Calculated properties

According to r²SCAN, Ir2Si3 (space group P-3m1) has a formation energy of -0.45 eV/atom.

At the r²SCAN level, Ba2LaAcO4Br2 (space group Amm2) (on the lattice of Ba2LaAcO4I2) shows a calculated minimum direct band gap of 3.577 eV.